Simulation summary

Cu<sub>11</sub>Ga<sub>9</sub> intermetallic in C2/m, monoclinic
functional: DFT-r2SCAN
states at the Fermi level: 0.23 per eV per atom

La2NiGa3 in Cm
functional: DFT-r2SCAN
states at the Fermi level: 0.67 per eV per atom